Simulation summary

Q: What does r²SCAN give for dilute-limit Ta incorporation in molybdenum triboride (R-3m)?
A: The solution energy of Ta is -2.31 eV, the ΔH_sol(Ta) at saturation is 0.10 eV and the Ta impurity relaxation volume Ω_rel is 2.3 Å^3.